DFT results

| compound | symmetry | functional | result |
|---|---|---|---|
| trigonal Ge₂SbInSe₅ | P3m1, No. 156 | rVV10 | unit cell volume (Z = 2) 467.0 Å³ |
| trigonal AgCuSnBi | P3m1, No. 156 | GGA-PBE | volume of the unit cell 92.45 Å³; number of atoms in the cell 4 |